Simulation summary

LaO₄Sc (Cm) by HSE06 -> cell volume 155.1 Å³, number of formula units Z 2